First-principles data

OFR2 gives Cu13Al2SnS16 in I-42m a volume of the conventional unit cell (64 atoms) of 1139 Å³.
r2SCAN predicts that Ir2RhCu in Pmm2 has a unit cell volume (4 atoms) of 54.03 Å³.
r2SCAN+rVV10 gives ScICl4 in C2/m a unit cell volume (Z = 2) of 334.4 Å³ and a volume per atom of 27.87 Å³.
r2SCAN gives Sm2SiO4Te in P21/c a cell volume V (32 atoms) of 536.0 Å³.
r2SCAN predicts that Mg1 Se2 Zn1 in I$\bar{4}$2d has a volume of the unit cell of 391.8 Å³, a number of formula units Z of 4 and a volume per atom of 24.49 Å³.
r2SCAN predicts that Ca3Pt4Al7 in C2/m has a unit-cell volume of 516.9 Å³ and a number of atoms in the cell of 28.
r2SCAN+rVV10 predicts that Al1 Si1 Y1 in Cmcm has a unit cell volume of 233.5 Å³ and a number of atoms in the cell of 12.
HSE06 gives Mo1 Nb1 W5 in Fmm2 a conventional cell volume (Z = 4) of 448.1 Å³.
r2SCAN predicts that D03 Mn$_{3}$Si has a unit cell volume (Z = 4) of 179.8 Å³.
B1WC gives InAl5AsSb5 in P3m1 a volume of the conventional unit cell of 343.5 Å³ and a number of formula units Z of 1.
PBE gives S5 Ta1 V1 in I4mm a volume of the unit cell of 445.3 Å³ and a number of atoms in the cell of 14.
HSE06 gives Be2Hg3S4Se in Imm2 a cell volume (20 atoms) of 425.8 Å³.
r2SCAN+D4+SOC gives InGa3As4 in I-42m a unit-cell volume (16 atoms) of 380.7 Å³ and a volume per atom of 23.79 Å³.
RPBE predicts that C1 Hf5 N4 in R$\bar{3}$m has a volume of the unit cell (hexagonal axes) of 365.0 Å³ and a number of atoms in the cell of 30.
r2SCAN gives Li1 P1 Sr1 in F$\bar{4}$3m a unit cell volume of 316.7 Å³, a number of atoms in the cell of 12 and a volume per atom of 26.39 Å³.
PBEsol predicts that Br2 Cs2 I2 Pt1 in Pmm2 has a volume of the conventional unit cell of 310.8 Å³, a number of atoms in the cell of 7 and a volume per atom of 44.40 Å³.